Crystal & Space group & Functional & Electrons per atom (filled shells, In 5p) & Band centre from the Fermi level (filled shells, In 5p) [eV] \\
\hline
Ba3Rh3In2 & Pnma & r²SCAN & 2.2 & -2.18 \\